r²SCAN gives monoclinic LuTeO3F (P21/m) an avg. Bader vol. (Lu) of 11.7 Å³, an avg. Bader vol. (Te) of 23.5 Å³, an avg. Bader vol. (O) of 16.2 Å³ and an avg. Bader vol. (F) of 17.2 Å³.
r²SCAN predicts that tetragonal Pd4MgSr2Ge3 (P-4m2) has an elastic shear modulus of 26.5 GPa, a modulus of elasticity of 72.2 GPa, a Poisson ratio (ν) of 0.36, a density ρ of 6.97 g cm⁻³, an incompressibility K of 86.4 GPa and a universal anisotropy index A^U of 0.69.
r²SCAN gives hexagonal Ga4Pt6Ba (P-6m2) a bulk modulus of 156 GPa.
PET-OMat-S (machine-learned potential) gives a (10-10)-oriented trigonal NiCo2La6 surface (P-31m) (t_film = 11.9 Å) a surface energy per unit area of 0.76 J/m2.
r²SCAN+rVV10 predicts that tetragonal Cu2Bi2SrO4Te2 (I4/mmm) has a Sr-4d N(E_F) per eV per Sr atom of 0.039, a Bi-6s N(E_F) per eV per Bi atom of 0.062, a Bi-6p N(E_F) per eV per Bi atom of 0.031, a Cu-3d N(E_F) per eV per Cu atom of 0.23, an O-2p N(E_F) per eV per O atom of 0.42 and a Te-5s N(E_F) per eV per Te atom of 0.006.
r²SCAN+U predicts that hexagonal MnNa6O4 (P63mc) has a magnetic moment at the Mn site of 3.91 Bohr magnetons.
RPA@PBEsol gives orthorhombic Co4RuSi5 (Cmmm) (remark: doubtful: it includes the strain energy of another functional's geometry) an E_f of -0.27 eV per atom.
As measured, LuSr2SbO6 (cubic, Fm-3m) has a density of 6.9 g/cm³. r²SCAN predicts that rhombohedral LuSr2SbO6 (R-3) has an E above hull of 0.0 meV atom⁻¹, an energy of cohesion of 5.70 eV per atom, a density ρ of 6.85 g cm⁻³ and a DFT+SOC formation energy of -2.941 eV per atom.
r²SCAN gives melilite-type Be2Pr2GeO7 (remark: 4f levels left out) an E above hull of 0.0 meV atom⁻¹ and a density ρ of 5.62 g cm⁻³.
r²SCAN predicts that ScSe (P63/mmc) has a color coordinate L* of 79, a CIE 1976 a* coordinate of -7, a colour coordinate b* of 56 and a CIE 1976 a,b chroma of 56.
r²SCAN predicts that tetragonal Ti8ON4 (P-4m2) has a bulk modulus of 213 GPa.
r²SCAN predicts that cubic Co6Y12Ca (Im-3) has an electronic density of states at the Fermi level N(E_F) of 0.66 per eV per atom.
r²SCAN predicts that orthorhombic AlAg2Y2 (Immm) has a C_abs/V of a small sphere in water (400–700 nm) of 32 μm²/μm³ and a C_abs/V of a small sphere in water (700–1350 nm) of 4.4 μm²/μm³.
r²SCAN predicts that Zr2Ni2In (P42/mnm) has an In 5p orbital occupancy per atom of 2.5 and a band center ε_5p − E_F of occupied In states of -2.77 eV.
r²SCAN predicts that La3TaN4 (Pmn21) has a La 5d orbital occupancy per atom of 1.5, a band center ε_5d − E_F of occupied La states of -3.38 eV, a La 4f orbital occupancy per atom of 0.2, a band center ε_4f − E_F of occupied La states of -2.76 eV, a Ta 5d orbital occupancy per atom of 2.8 and a band center ε_5d − E_F of occupied Ta states of -4.76 eV.
r²SCAN with HSE06 band edges predicts that Na-site Mg in burpalite (ZrCaNa2Si2O7F2) (crystallographic site 4e, x/a = 0.11, y/b = 0.07, z/c = 0.12) has an emission FWHM at 300 K for hole capture in charge state 0 of 0.79 eV.